Calculated properties

formula, symmetry, theory, result
tetragonal Ge2 La1 Pd2, "I4/mmm, no. 139", r2SCAN, unit cell volume 194.6 Å³; number of atoms in the cell 10
hexagonal As4 Fe6 Mg1, "P6̄m2, no. 187", PET-OMat-S (machine-learned potential), conventional cell volume (Z = 1) 144.0 Å³; volume per atom 13.09 Å³
monoclinic Ir1 Mo1 O5, "Cc, no. 9", r2SCAN+rVV10, cell volume V (Z = 20) 1575 Å³
PdAuSn4, P4/mmm, HISS, cell volume (Z = 1) 142.0 Å³
Pd2B, Pnnm, r2SCAN, cell volume V (Z = 2) 76.14 Å³
hexagonal Mn1 Mo3 P4, "P6̄m2, no. 187", MACE-MPA-0 (machine-learned potential), volume of the unit cell (Z = 1) 109.8 Å³
Ta4Rh4Ga2BiSb, I-4, B3LYP, unit cell volume 464.4 Å³; number of formula units Z 2
rhombohedral HoOF, -, HSE06, volume of the unit cell (hexagonal axes) 237.1 Å³; number of atoms in the cell 18
MgLaPt2Zn2, P-3m1, rev-vdW-DF2, cell volume (Z = 1) 115.3 Å³
NbRhNi4, F-43m, r2SCAN+rVV10, volume of the conventional unit cell 284.6 Å³; number of atoms in the cell 24
SnGeBi2Sb2Te8, C2/m, rev-vdW-DF2, volume of the unit cell 911.3 Å³; number of formula units Z 2
half-Heusler MgAuSn, F-43m, PBEsol, unit cell volume (Z = 4) 264.2 Å³; volume per atom 22.02 Å³
Rb2SnAs2, Ibam, PBE, volume of the conventional unit cell (Z = 4) 760.8 Å³; volume per atom 38.04 Å³
monoclinic Cl6 Mg1 Mn2, "C2/m, no. 12", r2SCAN+rVV10, unit-cell volume 402.7 Å³; number of atoms in the cell 18
tetragonal Te2 Zr3, "I4/mmm, no. 139", vdW-DF3-opt2, unit-cell volume (10 atoms) 249.4 Å³
Na2ZrO3, C2/c, HSE06, unit cell volume (48 atoms) 598.1 Å³
orthorhombic Ge2 Pd2 Pt1 Si1 Ti3, "Amm2, no. 38", MS-B86bl, unit-cell volume (Z = 2) 273.5 Å³
tetragonal Ca3 Hf1 O7 Sn1, "I4mm, no. 107", r2SCAN, conventional cell volume (24 atoms) 327.1 Å³; volume per atom 13.63 Å³
orthorhombic Br1 Cr1 Se1, "Pmmn, no. 59", r2SCAN+rVV10, cell volume 141.6 Å³; number of formula units Z 2; volume per atom 23.60 Å³
HfN, P-6m2, PBEsol, unit cell volume (Z = 1) 23.28 Å³; volume per atom 11.64 Å³
rhombohedral In1 N1 Ti2, "R3̄m, no. 166", optB88-vdW, "unit cell volume (hexagonal axes, 12 atoms) 175.4 Å³"
tetragonal Br1 H4 P1, "P4/nmm, no. 129", r2SCAN+D4, conventional cell volume (12 atoms) 154.0 Å³
tetragonal In4 Sn1 Ti2, "P4/mbm, no. 127", r2SCAN, unit-cell volume (14 atoms) 303.5 Å³
cubic perovskite KTaO₃, -, r2SCAN0, unit cell volume (5 atoms) 62.45 Å³
hexagonal Ba7 Br12 I2, "P6̄, no. 174", r2SCAN+rVV10, unit cell volume 740.2 Å³; number of formula units Z 1; volume per atom 35.25 Å³
halite (NaCl), -, PBEsol, volume of the unit cell 175.1 Å³; number of formula units Z 4
tetragonal Cd4 Te5 Zn1, "I4̄m2, no. 119", LDA, unit-cell volume 637.2 Å³; number of formula units Z 2; volume per atom 31.86 Å³
orthorhombic Cd1 Cu2 Hf1 Se4, "Fmm2, no. 42", r2SCAN, conventional cell volume (32 atoms) 779.2 Å³; volume per atom 24.35 Å³
orthorhombic B1 Fe2 Ni8, "Immm, no. 71", r2SCAN, cell volume (Z = 2) 230.8 Å³
orthorhombic I1 Lu1 S1, "Pmmn, no. 59", vdW-DF-cx, volume of the unit cell (Z = 2) 190.7 Å³
rhombohedral As1 Rb1 Sn1, "R3m, no. 160", PBEsol, volume of the unit cell (hexagonal axes) 295.9 Å³; number of atoms in the cell 9
tetragonal Fe1 La2 O6 Ti1, "P4/mmm, no. 123", PBEsol, cell volume V 113.9 Å³; number of formula units Z 1; volume per atom 11.39 Å³